Computed values

Task: estimate the r²SCAN+rVV10 result for (HfO2)0.595(TiO2)0.324(Y2O3)0.081 glass (remark: a learned potential made the glass).
Answer: mean Born charge (Hf) 5.12 e, mean Born charge (O) -2.52 e, mean Born charge (Ti) 4.73 e and mean Born charge (Y) 4.01 e